| compound | symmetry | method | result |
|---|---|---|---|
| Y3Sb2Se | Immm, orthorhombic | PET-OMAD-S (machine-learned potential) | cell volume V 320.9 Å³; number of formula units Z 2 |
| Hf2Si4C5 | R-3m, rhombohedral | rVV10 | cell volume V (hexagonal axes, Z = 3) 395.0 Å³ |
| HfZrCrN3 | I4mm, tetragonal | MACE-MPA-0 (machine-learned potential) | cell volume V 133.4 Å³; number of atoms in the cell 12 |
| TiOBr | Pmmn, orthorhombic | DFT-LDA | cell volume V 100.8 Å³; number of atoms in the cell 6; volume per atom 16.80 Å³ |
| CaFe2O4-type In2SrO4 | - | HSE06 hybrid DFT | cell volume V 370.4 Å³; number of formula units Z 4 |
| GaAl3N4 | R3m | r2SCAN meta-GGA | cell volume V (hexagonal axes) 256.0 Å³; number of formula units Z 3; volume per atom 10.67 Å³ |
| GaInSeTe | P3m1, trigonal | PBE+D3(BJ) | cell volume V 235.4 Å³; number of formula units Z 2 |
| Cs3SiTe3 | C2/m, monoclinic | r2SCAN meta-GGA | cell volume V 1307 Å³; number of atoms in the cell 28; volume per atom 46.68 Å³ |
| InGaCu2Co2Ti2 | P-4m2, tetragonal | SOGGA | cell volume V 105.2 Å³; number of formula units Z 1; volume per atom 13.14 Å³ |
| SnGe2Te3 | Cm | rev-vdW-DF2 | cell volume V 370.8 Å³; number of formula units Z 2 |
| Fe2Cs8O3Se4 | P-3m1, trigonal | r2SCAN+rVV10 | cell volume V 565.4 Å³; number of atoms in the cell 17 |
| tetragonal Heusler Rh2MnSb | - | optB88-vdW | cell volume V (8 atoms) 126.6 Å³; volume per atom 15.83 Å³ |
| α-ThSi2-type LaSi2 | I41/amd, tetragonal | r2SCAN meta-GGA | cell volume V 261.6 Å³; number of atoms in the cell 12; volume per atom 21.80 Å³ |
| Cu2Sr2GeSi | P4mm, tetragonal | r2SCAN meta-GGA | cell volume V 132.4 Å³; number of atoms in the cell 6 |
| Al5Ni2IrRu2 | P4mm, tetragonal | PET-OMat-S (machine-learned potential) | cell volume V (Z = 1) 130.1 Å³ |
| TlLi2AsS4 | I-42m, tetragonal | HSE06 hybrid DFT | cell volume V 366.0 Å³; number of atoms in the cell 16; volume per atom 22.87 Å³ |
| ScTiW4 | F-43m | SevenNet-0 (machine-learned potential) | cell volume V (Z = 4) 434.6 Å³ |
| Al2ZnTe4 | P-42m, tetragonal | r2SCAN meta-GGA | cell volume V (Z = 1) 215.6 Å³ |
| RuCoSi4 | Pmmn, orthorhombic | DFT (PBE) | cell volume V 167.0 Å³; number of formula units Z 2; volume per atom 13.92 Å³ |
| Mo2PbBaO8 | I-4, tetragonal | DFT (PBEsol) | cell volume V (24 atoms) 372.0 Å³; volume per atom 15.50 Å³ |
| AgY2Mg | P4/mmm, tetragonal | r2SCAN meta-GGA | cell volume V 102.5 Å³; number of formula units Z 1 |
| Hg4Te3S | P-4m2 | r2SCAN+rVV10 | cell volume V (8 atoms) 258.3 Å³; volume per atom 32.29 Å³ |
| MoYbSr2O6 | P21/c, monoclinic | r2SCAN+U | cell volume V 273.4 Å³; number of atoms in the cell 20 |
| Sc22KC17 | P-1, triclinic | r2SCAN meta-GGA | cell volume V 626.0 Å³; number of atoms in the cell 40 |